Calculated properties

L21 AgAuZn2 by DFT-r2SCAN -> logarithmic mean energy of the phonons that couple in r2SCAN 8.0 meV, London penetration depth without defects in r2SCAN 26 nm, coherence length without defects in r2SCAN 4359 nm, product of λ and the phonons' mean square energy in r2SCAN 56 meV²
Sc2WOs3 (space group P63/mmc) by DFT-r2SCAN -> logarithmic mean energy of the phonons that couple in r2SCAN 11.6 meV, London penetration depth without defects in r2SCAN 68 nm, coherence length without defects in r2SCAN 35 nm, spread of the superconducting gap over the Fermi surface in r2SCAN 57 %, product of λ and the phonons' mean square energy in r2SCAN 190 meV²
Ta4SiC2 (space group Cmcm) by DFT-r2SCAN -> logarithmic mean energy of the phonons that couple in r2SCAN 18.0 meV, London penetration depth without defects in r2SCAN 79 nm, coherence length without defects in r2SCAN 437 nm, product of λ and the phonons' mean square energy in r2SCAN 474 meV²